{"compound": "K4O3Pb", "space_group": "P-1", "method": "GGA-PBEsol", "conventional cell volume (Z = 2) [Å³]": 361.0, "volume per atom [Å³]": 22.56}
{"compound": "Ge2Pd6Sc", "space_group": "P-62m", "method": "HISS", "conventional cell volume (9 atoms) [Å³]": 137.8}
{"compound": "C4Si3Sn", "space_group": "P-43m", "method": "MACE-MPA-0+D3(BJ) (machine-learned potential)", "conventional cell volume [Å³]": 92.00, "number of atoms in the cell": 8, "volume per atom [Å³]": 11.50}
{"compound": "B2InN2Sb", "space_group": "P3m1", "method": "r2SCAN+rVV10", "conventional cell volume [Å³]": 86.08, "number of formula units Z": 1}
{"compound": "MnSb2", "space_group": "I4/mcm", "method": "HISS", "conventional cell volume [Å³]": 280.2, "number of atoms in the cell": 12, "volume per atom [Å³]": 23.35}
{"compound": "As2Ba3", "space_group": "P-3m1", "method": "GGA-PBEsol", "conventional cell volume [Å³]": 181.7, "number of formula units Z": 1}
{"compound": "Sn2Ge2SSe3", "space_group": "Pm", "method": "LDA", "conventional cell volume [Å³]": 184.7, "number of formula units Z": 1}
{"compound": "Ca5Ge3Y", "space_group": "Imm2", "method": "GGA-PBEsol", "conventional cell volume [Å³]": 524.9, "number of formula units Z": 2, "volume per atom [Å³]": 29.16}
{"compound": "AlCu", "space_group": "Pm-3m", "method": "LDA", "conventional cell volume (Z = 1) [Å³]": 25.08, "volume per atom [Å³]": 12.54}
{"compound": "EuKS4Si", "space_group": "P21", "method": "RPBE", "conventional cell volume [Å³]": 401.8, "number of atoms in the cell": 14, "volume per atom [Å³]": 28.70}
{"compound": "SiSbAsO7", "space_group": "P63", "method": "SevenNet-0 (machine-learned potential)", "conventional cell volume [Å³]": 288.5, "number of formula units Z": 2}
{"compound": "B2 CoHf", "space_group": "Pm-3m", "method": "GGA-PBEsol", "remark": "not the ground state", "conventional cell volume [Å³]": 29.91, "number of atoms in the cell": 2}
{"compound": "Ag2BeSnTe4", "space_group": "I-4", "method": "MACE-MPA-0 (machine-learned potential)", "conventional cell volume (Z = 2) [Å³]": 496.0}
{"compound": "NbTaW6", "space_group": "Cmmm", "method": "r²SCAN", "conventional cell volume [Å³]": 785.0, "number of formula units Z": 6}
{"compound": "HfSSe", "space_group": "P3m1", "method": "rev-vdW-DF2", "conventional cell volume (Z = 1) [Å³]": 70.15, "volume per atom [Å³]": 23.38}
{"compound": "S", "space_group": "P3121", "method": "LDA", "conventional cell volume (3 atoms) [Å³]": 62.52}
{"compound": "Ca3S4Sr", "space_group": "Pm-3m", "method": "GGA-PBE", "conventional cell volume [Å³]": 196.7, "number of formula units Z": 1, "volume per atom [Å³]": 24.58}
{"compound": "H4MnNP3S6", "space_group": "R3", "method": "GGA-PBEsol", "conventional cell volume (hexagonal axes, Z = 3) [Å³]": 734.5, "volume per atom [Å³]": 16.32}
{"compound": "CsCl-type AuTi", "method": "r2SCAN+rVV10", "conventional cell volume (2 atoms) [Å³]": 34.27}
{"compound": "In3Al4P6As", "space_group": "R3m", "method": "GFN1-xTB (tight binding)", "conventional cell volume (hexagonal axes, 42 atoms) [Å³]": 988.5, "volume per atom [Å³]": 23.54}
{"compound": "As2O7Si", "space_group": "P63/m", "method": "SevenNet-0+D3(BJ) (machine-learned potential)", "conventional cell volume [Å³]": 261.7, "number of formula units Z": 2, "volume per atom [Å³]": 13.09}
{"compound": "Ga3Ge2Mg3Pt", "space_group": "P-62m", "method": "r²SCAN", "conventional cell volume (9 atoms) [Å³]": 158.2}
{"compound": "N2NbTi", "space_group": "P4/mmm", "method": "GGA-PBE", "conventional cell volume (Z = 1) [Å³]": 40.83}
{"compound": "Sc2NbMo3", "space_group": "R-3m", "method": "r²SCAN", "conventional cell volume (hexagonal axes) [Å³]": 335.7, "number of formula units Z": 3}